DFT results

Task: estimate the PBEsol on HSE06 bands+SOC result for CB electrons in Ge8Te7Se (R3m) (remark: Along at least one direction, the mobility isn't converged).
Answer: effective density of states (300 K) 0.35 ×10¹⁹ per cm³, model-predicted Seebeck coefficient α at a doping level of 1e18 cm⁻³ and T = 300 K -290 uV/K, calculated maximum power factor S²σ at T = 300 K 14 μW/(cm K²), electronic contribution to the dielectric constant 28.9, static dielectric constant 55.9 and ħω_max 23 meV